Calculated properties

MnC₄H₄O₄·4H₂O (space group P1̄) was studied in r2SCAN+U+rVV10, where its vibrational entropy (50 K) equals 28 J/(mol K), its vibrational entropy (100 K) equals 90 J/(mol K), its vibrational entropy (200 K) equals 205 J/(mol K), its vibrational entropy (298 K) equals 302 J/(mol K), its vibrational entropy (600 K) equals 542 J/(mol K) and its vibrational entropy (1000 K) equals 770 J/(mol K).
Within r2SCAN, monoclinic silicon diphosphate (SiP2O7) is found to have a vibrational entropy (50 K) of 3 J/(mol K), a vibrational entropy (100 K) of 19 J/(mol K), a vibrational entropy (200 K) of 65 J/(mol K), a vibrational entropy (298 K) of 113 J/(mol K), a vibrational entropy (600 K) of 237 J/(mol K) and a vibrational entropy (1000 K) of 349 J/(mol K).